r2SCAN+rVV10 gives the (010) surface of Sm(NH2SO3)3·H2O [P-1] (ending in H over N) (remark: 4f levels left out) an E_cleav of 25.7 meV Å⁻², an occupied surface-state energy referenced to the valence band top of 0.11 eV and an average surface stress (fxx + fyy)/2 (positive in tension) of -0.1 N/m.

r2SCAN+U gives TlBe₂VF₈ [R-3] a principal component of the electric field gradient at the thallium site of 9.95 ×10²¹ V/m², a quadrupole asymmetry parameter for thallium of 0.00, a principal component of the electric field gradient at the beryllium site of -0.38 ×10²¹ V/m², a quadrupole asymmetry parameter for beryllium of 0.00, an absolute value of the nuclear quadrupole coupling constant of beryllium of 0.483 MHz and a highest zero-field quadrupole resonance frequency of the Be nuclei of 0.242 MHz.

r²SCAN gives HfZr2S [P42/n] a crystallographic density Dx of 8.56 g/cm3, an E_compound − E_competing phases of 122 meV atom⁻¹, a cohesive energy Ec of 5.99 eV/atom and a DOS at the Fermi level of 0.63 per eV per atom.

r2SCAN+rVV10 shifted to the HSE06 gap predicts that K₃Mg₂SnCl₉ [P-3m1] has a n∞ of 1.76, a clamped-ion dielectric permittivity ε(∞) of 3.08, a n(589 nm) of 1.80, a birefringence in the long-wavelength limit of 0.027, a Δn at 589 nm of 0.028 and an Abbe value of 25.

r2SCAN+rVV10 with HSE06 band edges gives a film of Li₃TaO₄(001) (C2/c) on RbN₃(001) (I4/mcm) a valence band discontinuity ΔEv (positive if higher in the film) of -1.05 eV and a conduction band discontinuity ΔEc (positive if higher in the film) of -0.454 eV.

r2SCAN with HSE06's shift predicts that amorphous As30Se59Te11 (remark: a learned potential made the glass) has a n at 1550 nm of 3.034.

r²SCAN predicts that Zn₃Ga₂Al₃ [Cmcm] has an average Bader volume of Zn of 17.8 Å³, an average Bader volume of Ga of 19.6 Å³ and an average Bader volume of Al of 13.8 Å³.

PBEsol predicts that Ba₃HfSnPbO₉ [P3m1] has a lowest zone-centre optic mode frequency (negative when imaginary) of 22.33 cm-1, an average ε∞ of 5.152, a direction-averaged n(0) of 2.270 and a Δn (ne − no) of -0.009.